Task: estimate the r2SCAN meta-GGA result for NaPbPd6O8 in Pm-3.
Answer: volume of the unit cell (16 atoms) 193.0 Å³

Task: estimate the r²SCANh result for Cs₃In₂I₇ in I4/mmm, No. 139.
Answer: volume of the unit cell (24 atoms) 1153 Å³

Task: estimate the r2SCAN meta-GGA result for tetragonal CsAuBr3 perovskite in I4/mmm.
Answer: volume of the unit cell 699.8 Å³ and number of atoms in the cell 20

Q: What does r²SCAN+D4 give for Ga(NH3)F2 in P1?
A: The volume of the unit cell is 152.0 Å³ and the number of formula units Z is 2.

Task: estimate the PET-OMat (a learned potential that was trained on PBE), at its own relaxed structure and not DFT's result for PrPt in Pnma, No. 62.
Answer: volume of the unit cell (Z = 4) 198.6 Å³

Q: What does DFT (PBEsol) give for CdZnO2 in Pna21?
A: The volume of the unit cell is 219.9 Å³, the number of atoms in the cell is 16 and the volume per atom is 13.75 Å³.

Q: What does DFT (PBEsol) give for FrLi₃S₂ in P3̄m1, No. 164?
A: The volume of the unit cell (6 atoms) is 191.9 Å³ and the volume per atom is 31.98 Å³.

Task: estimate the rSCAN result for NbRhIr2 in P4/mmm.
Answer: volume of the unit cell 58.93 Å³ and number of atoms in the cell 4

Q: What does optB88-vdW give for LaScHfPt2 in F222?
A: The volume of the unit cell is 461.1 Å³ and the number of formula units Z is 4.

Task: estimate the r²SCAN+U result for Ca₂MnO₄ (dicalcium manganate) in I4/mmm, No. 139.
Answer: volume of the unit cell 161.0 Å³ and number of formula units Z 2

Q: What does r2SCAN meta-GGA give for Ba3In8Al3 in C2/m?
A: The volume of the unit cell (28 atoms) is 790.4 Å³.

Task: estimate the DFT (PBEsol) result for Mg₃BeSe₂Te₂ in R3m, No. 160.
Answer: volume of the unit cell (hexagonal axes, Z = 3) 642.3 Å³

Q: What does PBE+D4 give for bcc barium metal?
A: The volume of the unit cell (2 atoms) is 125.7 Å³.

Task: estimate the r2SCAN meta-GGA result for BAl3SbAs3 in P3m1.
Answer: volume of the unit cell 177.8 Å³ and number of formula units Z 1

Q: What does r2SCAN meta-GGA give for double perovskite Ba₂EuBiO₆ in C2/m, No. 12?
A: The volume of the unit cell is 325.4 Å³ and the number of atoms in the cell is 20.

Task: estimate the HSE06 hybrid DFT result for Al₂InGaAsSb₃ in Amm2, No. 38.
Answer: volume of the unit cell (16 atoms) 464.3 Å³

Task: estimate the MACE-MPA-0 (machine-learned potential) result for FeNi₂Te₄ in Fd3̄m, No. 227.
Answer: volume of the unit cell 1203 Å³ and number of atoms in the cell 56

Task: estimate the MACE-MPA-0 (machine-learned potential) result for ZrPtPd₂ in P4/mmm, No. 123.
Answer: volume of the unit cell 65.91 Å³ and number of formula units Z 1

Q: What does EAM (force field) give for FePdNi in I4mm, No. 107?
A: The volume of the unit cell is 75.51 Å³ and the number of formula units Z is 2.

Q: What does DFT (PBEsol) give for Cu₆InAl in P6̄m2, No. 187?
A: The volume of the unit cell is 102.6 Å³, the number of formula units Z is 1 and the volume per atom is 12.82 Å³.

Q: What does EAM (force field) give for CuCo₂Ni in P6̄m2, No. 187?
A: The volume of the unit cell is 45.06 Å³ and the number of formula units Z is 1.

Q: What does DFT (PBE) give for Ga₂BC₂ in I4/mmm, No. 139?
A: The volume of the unit cell (10 atoms) is 112.4 Å³.

Task: estimate the DFT (PBEsol) result for BaCdAsF in P4/nmm, No. 129.
Answer: volume of the unit cell (Z = 2) 181.1 Å³ and volume per atom 22.64 Å³

Task: estimate the MACE-MPA-0 (machine-learned potential) result for Ge₄Te₃Se in R3m, No. 160.
Answer: volume of the unit cell (hexagonal axes) 655.9 Å³ and number of formula units Z 3

Task: estimate the HSE06 hybrid DFT result for MgHgTe₂ in P4̄m2, No. 115.
Answer: volume of the unit cell 138.1 Å³ and number of formula units Z 1

Task: estimate the r2SCAN meta-GGA result for La₂Cu₄AlSn₃ in P4̄m2, No. 115.
Answer: volume of the unit cell 206.5 Å³, number of formula units Z 1 and volume per atom 20.65 Å³

Task: estimate the r2SCAN meta-GGA result for SrGaAl₃ in I4mm, No. 107.
Answer: volume of the unit cell 215.2 Å³ and number of atoms in the cell 10

Task: estimate the r2SCAN meta-GGA result for HfS₂ (hafnium disulphide) in Fd3̄m, No. 227.
Answer: volume of the unit cell (48 atoms) 1102 Å³ and volume per atom 22.95 Å³

Q: What does DFT (PBEsol) give for chalcopyrite CuInS2 in I-42d?
A: The volume of the unit cell is 333.0 Å³ and the number of atoms in the cell is 16.

Q: What does DFT-LDA give for CsCdIBr2 in P4/mmm?
A: The volume of the unit cell is 172.9 Å³ and the number of atoms in the cell is 5.

Task: estimate the r²SCAN-L result for 1T-palladium diselenide.
Answer: volume of the unit cell (3 atoms) 62.76 Å³

Q: What does Stillinger-Weber (force field) give for Cd₂SSe in P3m1, No. 156?
A: The volume of the unit cell is 104.9 Å³ and the number of formula units Z is 1.